Computed values

Compound & Symmetry & Method & Result \\
\hline
Ba$_3$Y$_4$O$_9$ & #146 & r²SCAN & unit cell volume (hexagonal axes) 818.8 Å³; number of atoms in the cell 48 \\
CdSnSSe & Pmm2 & r2SCAN+rVV10 & unit cell volume 192.1 Å³; number of atoms in the cell 8; volume per atom 24.02 Å³ \\
LaPd & #63 & AM05 & unit cell volume (Z = 4) 196.8 Å³ \\
Li2AuAs & P63/mmc & r²SCAN & unit cell volume 134.7 Å³; number of formula units Z 2 \\
HfTiZn$_2$In & #38 & r²SCAN & volume of the unit cell (10 atoms) 174.7 Å³ \\
Ba$_2$Pd$_2$Se$_3$S & #6 & GGA-PBEsol & cell volume 214.0 Å³; number of formula units Z 1 \\
Li$_2$In$_2$SiTe$_6$ & #9 & r2SCANh & cell volume V (44 atoms) 1448 Å³; volume per atom 32.91 Å³ \\
Sc2CuAg & Fm-3m & r²SCAN & unit cell volume (Z = 4) 296.2 Å³ \\
Ir2CoSi & Cmcm & r²SCAN & unit cell volume 207.8 Å³; number of formula units Z 4; volume per atom 12.99 Å³ \\
hexagonal tungsten disilicide & - & r²SCAN & cell volume (Z = 3) 120.2 Å³ \\
Sc$_2$Nb$_2$AuAg & #8 & SevenNet-0 (machine-learned potential) & cell volume V (Z = 2) 233.7 Å³ \\
Pd3Bi2As2 & P21/c & r²SCAN & unit cell volume 301.6 Å³; number of formula units Z 2; volume per atom 21.54 Å³ \\
manganosite (manganese(II) oxide) & - & r2SCAN0 & cell volume 86.00 Å³; number of atoms in the cell 8 \\
Zn$_2$In$_2$S$_5$ & #186 & PET-OMAD-S+D3(BJ) (machine-learned potential) & unit cell volume 376.4 Å³; number of formula units Z 2 \\
Ta3Ti & Cmmm & GGA-PBE & unit cell volume 144.2 Å³; number of atoms in the cell 8 \\
Mg$_2$Ni$_2$Ta$_2$O$_9$ & #165 & r2SCAN+U & unit cell volume 320.1 Å³; number of atoms in the cell 30 \\